{"formula": "WC-type ZrSe", "xc": "r2SCAN meta-GGA", "unit-cell volume [Å³]": 40.24, "number of atoms in the cell": 2}
{"formula": "MgScCu4", "sg": "F-43m", "xc": "HSE06 hybrid DFT", "cell volume V [Å³]": 356.1, "number of formula units Z": 4}
{"formula": "Ca₂OsBiO₆", "sg": "R3̄, #148", "xc": "HSE06 hybrid DFT", "unit-cell volume (hexagonal axes, 30 atoms) [Å³]": 413.0}
{"formula": "ordered ZnS₀.₅Te₀.₅", "sg": "P3m1, #156", "xc": "DFT (PBEsol)", "unit cell volume [Å³]": 93.85, "number of atoms in the cell": 4}
{"formula": "VIrSi2", "sg": "Pmc21", "xc": "r2SCAN meta-GGA", "unit cell volume (Z = 2) [Å³]": 107.1}
{"formula": "Ni₄Cu₅Ru₃", "sg": "P3m1, #156", "xc": "DFT (PBEsol)", "cell volume [Å³]": 141.0, "number of atoms in the cell": 12, "volume per atom [Å³]": 11.75}
{"formula": "Cd4HgS2Te2Se", "sg": "Cm", "xc": "r2SCAN meta-GGA", "conventional cell volume [Å³]": 597.4, "number of formula units Z": 2}
{"formula": "CsNa4LiLu10O18", "sg": "C2/m", "xc": "r2SCAN meta-GGA", "conventional cell volume [Å³]": 1031, "number of atoms in the cell": 68}
{"formula": "Ta₃Ru₂", "sg": "Cmmm, #65", "xc": "r2SCAN meta-GGA", "volume of the conventional unit cell (20 atoms) [Å³]": 322.2}
{"formula": "CdCu₆Si", "sg": "P6̄m2, #187", "xc": "r2SCAN meta-GGA", "unit-cell volume (8 atoms) [Å³]": 100.5}
{"formula": "Fe₂IrAl", "sg": "P4/mmm, #123", "xc": "DFT (PBEsol)", "conventional cell volume (Z = 1) [Å³]": 49.31, "volume per atom [Å³]": 12.33}
{"formula": "Rh₂Al₃", "sg": "P3̄m1, #164", "xc": "MACE-MPA-0 (machine-learned potential)", "conventional cell volume [Å³]": 78.62, "number of formula units Z": 1}
{"formula": "Pb₂SSe", "sg": "P4/nmm, #129", "xc": "rVV10", "unit cell volume [Å³]": 231.4, "number of formula units Z": 2}
{"formula": "Os₄Rh₃B₄", "sg": "Fmmm, #69", "xc": "DFT (PBE)", "cell volume V [Å³]": 506.9, "number of formula units Z": 4}
{"formula": "TaTi2W3", "sg": "Amm2", "xc": "PET-OMAD-S (machine-learned potential)", "cell volume (Z = 2) [Å³]": 192.3, "volume per atom [Å³]": 16.02}
{"formula": "CaMgAsCl", "sg": "Pmm2", "xc": "DFT-LDA", "volume of the unit cell [Å³]": 90.05, "number of formula units Z": 1, "volume per atom [Å³]": 22.51}
{"formula": "K2NiF4-type Sr₂MoO₄", "xc": "DFT (PBE)", "conventional cell volume (14 atoms) [Å³]": 199.8}
{"formula": "V3S4Se2", "sg": "P-3m1", "xc": "PBE+D3(BJ)", "unit cell volume [Å³]": 153.0, "number of atoms in the cell": 9}
{"formula": "Ba6ZrNb4O18", "sg": "R-3m", "xc": "HSE06 hybrid DFT", "cell volume V (hexagonal axes, 87 atoms) [Å³]": 1250}
{"formula": "PbZn₃₁Te₃₂", "sg": "P4̄3m, #215", "xc": "r²SCAN+rVV10", "unit cell volume (64 atoms) [Å³]": 1830}
{"formula": "CuAgI₂", "sg": "P4̄m2, #115", "xc": "DFT (PBE)", "unit cell volume [Å³]": 129.3, "number of atoms in the cell": 4}
{"formula": "ordered In₀.₅Ga₀.₅S", "sg": "Cm, #8", "xc": "rev-vdW-DF2", "remark": "doubtful: it relaxed to a cell whose proportions differ from the given one's by over 8%", "unit cell volume (8 atoms) [Å³]": 177.5}
{"formula": "BaPtSbGe₂", "sg": "Fmm2, #42", "xc": "r2SCAN meta-GGA", "conventional cell volume [Å³]": 473.8, "number of formula units Z": 4}
{"formula": "Cd2SbNbAs4", "sg": "Pmm2", "xc": "revTPSS", "unit cell volume (Z = 1) [Å³]": 225.7}
{"formula": "TlNbF6", "sg": "R-3m", "xc": "r2SCAN meta-GGA", "volume of the unit cell (hexagonal axes) [Å³]": 404.6, "number of atoms in the cell": 24, "volume per atom [Å³]": 16.86}
{"formula": "Mn2FePtNi6Pd2", "sg": "P1", "xc": "DFT (PBEsol)", "conventional cell volume [Å³]": 144.6, "number of atoms in the cell": 12}
{"formula": "bcc columbium", "xc": "LAK", "volume of the conventional unit cell (2 atoms) [Å³]": 37.95}
{"formula": "TiIr", "sg": "P4/mmm", "xc": "optB88-vdW", "unit cell volume (Z = 1) [Å³]": 30.02}
{"formula": "Al2SeS2", "sg": "I41md", "xc": "r²SCAN+rVV10", "unit cell volume (20 atoms) [Å³]": 480.0, "volume per atom [Å³]": 24.00}
{"formula": "Ta₃Zn", "sg": "Pm3̄n, #223", "xc": "vdW-DF-cx", "unit-cell volume (Z = 2) [Å³]": 134.4}
{"formula": "Al₃PAsSb", "sg": "P3m1, #156", "xc": "r2SCAN meta-GGA", "unit cell volume (Z = 2) [Å³]": 289.5, "volume per atom [Å³]": 24.12}
{"formula": "LiBaB₉O₁₅", "sg": "R3̄c, #167", "xc": "BLYP", "unit cell volume (hexagonal axes, Z = 6) [Å³]": 1900, "volume per atom [Å³]": 12.18}